- Rb2LiGa3F12 (R-3m): r2SCAN conventional cell volume (hexagonal axes, Z = 3) 776.0 Å³
- AlInAg$_2$O$_4$ (P3): r2SCAN volume of the unit cell 1030 Å³, number of formula units Z 10
- CuAgAl2Te4 (I-4): LDA volume of the unit cell 442.8 Å³, number of atoms in the cell 16
- DyAs (Fm-3m): PBE unit cell volume (8 atoms) 196.8 Å³
- Mg4ZnCdSe6 (C2/m): PBEsol volume of the conventional unit cell 487.3 Å³, number of formula units Z 2
- CdMg$_7$O$_8$ (P2/m): PBE cell volume V 162.2 Å³, number of formula units Z 1, volume per atom 10.14 Å³
- TiPdO$_2$ (Pmm2): r2SCAN+U unit-cell volume (Z = 8) 403.5 Å³
- B2 AlSc (Pm-3m): PBEsol volume of the conventional unit cell 37.41 Å³, number of formula units Z 1
- Mn$_4$Pt$_3$ (R3): r2SCAN+rVV10 (remark: not the ground state) unit-cell volume (hexagonal axes) 314.7 Å³, number of formula units Z 3
- In$_2$GeTe (I-42d): PET-MAD-S 1.6 (machine-learned potential) unit cell volume 518.8 Å³, number of atoms in the cell 16
- ScTeCl (Pmmn): r2SCAN+rVV10 unit cell volume (6 atoms) 171.6 Å³
- Hf$_3$GeO$_8$ (I-42m): r2SCAN unit-cell volume (48 atoms) 514.6 Å³
- BaCu30O16 (C222): r2SCAN+U unit-cell volume 1274 Å³, number of atoms in the cell 94
- Ir$_5$Ta (C2/m): HSE06 cell volume (12 atoms) 174.1 Å³
- Sn$_7$C (Amm2): PBE+SOC unit cell volume 505.9 Å³, number of atoms in the cell 16, volume per atom 31.62 Å³
- Cu$_{29}$O$_{16}$ (R-3m): r2SCAN volume of the conventional unit cell (hexagonal axes, Z = 3) 1774 Å³
- NpSn2 (Cmmm): r2SCAN volume of the conventional unit cell (Z = 4) 319.3 Å³
- CoRu$_7$ (Fm-3m): PBEsol conventional cell volume (Z = 4) 416.1 Å³
- rock-salt sodium bromide (Fm-3m): PET-OMAD-S (machine-learned potential) unit cell volume 208.9 Å³, number of formula units Z 4
- AlInSc$_2$N$_4$ (P2/m): r2SCAN unit cell volume 87.74 Å³, number of formula units Z 1
- MoKAsCl$_2$ (P-6m2): PBE cell volume V (Z = 1) 137.9 Å³
- MgCd4Te5 (I-4m2): PET-OMAD-S (machine-learned potential) volume of the unit cell 681.5 Å³, number of atoms in the cell 20
- Cs4Na4Sb (I4/m): r2SCAN unit cell volume 1181 Å³, number of formula units Z 2
- TiTlCl$_3$ (Cmcm): r2SCAN+U+rVV10 volume of the conventional unit cell (Z = 4) 506.0 Å³
- In6AlGaS8 (Amm2): r2SCAN cell volume 825.5 Å³, number of formula units Z 2
- SnHgCl$_6$ (R-3): B1WC cell volume (hexagonal axes) 595.9 Å³, number of formula units Z 3, volume per atom 24.83 Å³
- Mn3Zn (Cmcm): r2SCAN unit cell volume (16 atoms) 231.7 Å³
- Li$_2$SiTe$_3$ (Imm2): TPSS cell volume V (12 atoms) 358.1 Å³
- ZnMgSiO$_4$ (C2/m): rigid-ion Morse (force field) volume of the conventional unit cell 296.1 Å³, number of formula units Z 4
- In2Ga3BP6 (Pmm2): r2SCAN+SOC volume of the conventional unit cell (12 atoms) 244.4 Å³
- PtLaBr (P-3m1): r2SCAN+D3(BJ) volume of the unit cell (Z = 2) 175.8 Å³, volume per atom 29.30 Å³
- Si7Ge (R3): GFN1-xTB (tight binding) unit cell volume (hexagonal axes) 486.5 Å³, number of atoms in the cell 24